DFT results

r2SCAN run on MgB2C2 (space group Cmce), at 300 K finished: lattice thermal conductivity (k_L) = 26 W m⁻¹ K⁻¹, isotopically pure κ_ph = 29 W m⁻¹ K⁻¹, lattice thermal conductivity at a grain size of 100 nm = 18 W m⁻¹ K⁻¹, lattice heat diffusivity = 12 mm²/s, C_V per unit volume = 2.19 MJ/(m³ K), heat-capacity-weighted anharmonic phonon linewidth as a percentage of frequency = 0.74
PET-OMat-S (machine-learned potential) run on Pb3MgSnSe5 (space group R-3m, no. 166), 0% unlike-species pairs, R-3m ordering finished: atomic volume = 27.7 Å^3/atom
r2SCAN run on Y2O2(CO3) (space group C2/c, no. 15) finished: ΔE_f = -3.09 eV atom⁻¹
r²SCAN+rVV10 run on Ba8AuAs5 (space group I-4) finished: bulk modulus = 33 GPa
r²SCAN+U run on FeGaIrO6 (space group P-31c, no. 163) finished: largest local spin moment inside an integration sphere = 4.01 Bohr magnetons, energy difference E_non-AM − E_AM between the most stable non-altermagnetic and altermagnetic orders = -60 meV per magnetic atom
r2SCAN run on Bi2MgPdO6 (space group P21/c) finished: second-order elastic constant C11 = 192 GPa, second-order elastic constant C12 = 70.4 GPa, second-order elastic constant C13 = 46.6 GPa, second-order elastic constant C22 = 160 GPa, second-order elastic constant C23 = 61.6 GPa, second-order elastic constant C33 = 180 GPa
r²SCAN+rVV10 run on ZnBeSi2N4 (space group Pc, no. 7) finished: atomic volume = 9.2 Å^3/atom
r²SCAN with HSE06 band edges run on Au/β-Ga2O3(001) contact (remark: this method failed its lab check) finished: n-type Schottky barrier height = 1.45 eV, p-type Schottky barrier height = 2.73 eV [experiment: Au on Ga2O3 (β): Schottky barrier for electrons = 1.38 eV (I-V)]
r2SCAN run on LiSbP2O7 (space group P21) finished: atomic volume = 14.2 Å^3/atom
r2SCAN run on ZrTiCSe (space group P-3m1, no. 164) finished: ε_2 at 0.5 eV excluding the intraband (Drude) term = 51, ε_2 at 0.75 eV excluding the intraband (Drude) term = 42, ε_2 at 1 eV excluding the intraband (Drude) term = 34, ε_2 at 1.25 eV excluding the intraband (Drude) term = 28, ε_2 at 1.5 eV excluding the intraband (Drude) term = 18, ε_2 at 2 eV excluding the intraband (Drude) term = 12
r2SCAN run on Pd2As (space group Cmc21) finished: ε′(633 nm) = -4.6, ε″(633 nm) = 20
r2SCAN run on ZrAuCuIn (space group F-43m, no. 216) finished: atomic volume = 18.0 Å^3/atom
r²SCAN + SOC run on La5B4N9 (space group Pbcm, no. 57) finished: r2SCAN E_g w/ SOC = 1.56 eV
r2SCAN run on Mg2CrTiN4 (space group P2/m) finished: local magnetic moment on Cr = 1.95 Bohr magnetons, local magnetic moment on Ti = 0.07 Bohr magnetons
r2SCAN run on (0001)-oriented Nb2SnC MAX phase surface, Nb termination above C finished: workfunction = 4.65 eV
r2SCAN run on Hf2Pd3CuAl2 (space group P3m1, no. 156) finished: closest Pd–Al contact distance = 2.54 angstrom, closest Cu–Al contact distance = 2.55 angstrom, closest Hf–Pd contact distance = 2.75 angstrom, closest Hf–Cu contact distance = 2.79 angstrom
PBEsol run on BeCdSe2 (space group P-4m2, no. 115), keeping the BeZnSe2 lattice finished: lowest q = 0 optical phonon frequency ν_opt (minus sign if imaginary) = 62.37 cm^-1, direction-averaged optical dielectric constant = 7.058, long-wavelength index of refraction (isotropic average) = 2.657, birefringence (n_e − n_o) = 0.020
rev-vdW-DF2 run on CuCd (space group Pnma) finished: computed band gap = 0.00 eV
r²SCAN+U run on (10-14)-oriented SrMn(SeO4)2 surface (space group R-3, no. 148), O termination above O and O finished: position of filled surface states above the valence band edge = 0.22 eV, mean of the two principal surface stresses (tension positive) = 0.0 N/m
WC run on wurtzite MgSe (space group P63mc, no. 186), -2.25% strain along [11-20], no Poisson relaxation finished: direction-averaged hole mass m_h (harmonic mean) = 0.559 m₀, ΔE vs. the undeformed cell = 2.913 meV per atom, uniaxial stress σ (positive in tension) = -1.589 GPa
r2SCAN run on (11-21)-oriented ErCdGa surface (space group P-62m, no. 189) finished: specific surface energy = 1.21 J/m^2
r²SCAN+rVV10 run on MgRu2O8 (space group P1, no. 1) finished: valence band effective density of states N_v at 300 K = 9.2e+20 cm^-3, splitting between the top valence band and the next same-spin band = 0.11 eV, separation of the valence-band edges of the two spin channels = 1.63 eV
HSE06 run on Zn4SeS3 (space group R3m, no. 160), selenium self-interstitial (Se_{i}) finished: (1+/2+) level relative to the valence band maximum = 0.25 eV, (1+/2+) level's depth below the conduction band minimum = 2.47 eV, (0/1+) level relative to the valence band maximum = 0.37 eV, (0/1+) level's depth below the conduction band minimum = 2.34 eV
LDA run on K2SnSe3 (space group P-1), neutral K vacancy (6-fold site), 36-atom cell, from the pure elements (remark: doubtful: it includes the strain energy of another functional's geometry) finished: defect formation energy = 3.62 eV
r²SCAN+rVV10 run on PtBi4 (space group C2/c, no. 15) finished: atomic volume = 30.6 Å^3/atom
r²SCAN+U run on Mg3Ni3PdO8 (space group R-3m, no. 166) finished: occupation n_3d per Ni atom = 8.2, VBM-referenced center of mass of the occupied Ni 3d partial DOS = -2.69 eV, occupation n_4d per Pd atom = 7.9, VBM-referenced center of mass of the occupied Pd 4d partial DOS = -3.79 eV, occupation n_2p per O atom = 5.2, VBM-referenced center of mass of the occupied O 2p partial DOS = -2.96 eV
PBEsol run on SrLa2PbO6 (space group R-3), on the lattice of SrLa2SnO6 finished: lowest q = 0 optical phonon frequency ν_opt (minus sign if imaginary) = 112.3 cm^-1, direction-averaged optical dielectric constant = 4.716, long-wavelength index of refraction (isotropic average) = 2.172, birefringence (n_e − n_o) = -0.078
r²SCAN+rVV10 run on amorphous Al58Hf42 oxide (remark: a learned potential made the glass) finished: material density = 6.39 g cm⁻³
HSE06 run on (11-20)-oriented LiBaP surface (space group P-6m2, no. 187), 13.1 Å thick finished: computed band gap = 1.19 eV
PET-OMat-S (machine-learned potential) run on Ti4CdC2P (space group P-6m2, no. 187) finished: lowest q = 0 optical phonon frequency ν_opt (minus sign if imaginary) = 67.35 cm^-1
r²SCAN+rVV10 shifted to the HSE06 gap run on Mg(BF4)2 (space group C2/m) finished: refractive index in the long-wavelength limit = 1.34, optical dielectric constant = 1.80, refractive index n (λ = 589 nm) = 1.35, birefringence Δn at long wavelengths = 0.005, birefringence Δn at 589 nm = 0.005, Abbe number = 170
r2SCAN run on Ta5Ge3B (space group P63/mcm), (11-20) surface finished: workfunction = 4.46 eV